r2SCAN gives Mg$_3$Pd (space group P6$_3$/mmc) a total magnetic moment of 0.00 μB/formula unit.
r2SCAN gives Ti$_{16}$Ru$_{15}$Sb (space group R3m) a net magnetisation per formula unit of 0.00 μB.
AM05 predicts that MgTi2Pt2 (space group Immm) (remark: another spin order may be lower) has a total spin moment of 0.72 μB per formula unit.
r2SCAN gives NbCoSn half-Heusler a total magnetic moment of 0.00 μB per formula unit.
r2SCAN+U predicts that CrV$_2$O$_4$(O$_2$) (space group Pc) has a magnetic moment of 0.00 μB/formula unit.
r2SCAN+rVV10 predicts that Fe$_3$GeTe$_2$ (space group P6$_3$/mmc) has a magnetic moment of 6.95 μB/formula unit.
r2SCAN gives LuRhZn (space group Pnma) a net magnetic moment of 0.00 μB/formula unit.
PBE gives Fe$_2$Co$_4$CdSi (space group R$\bar{3}$m) (remark: another spin order may be lower) a net moment per formula unit of 10.10 μB.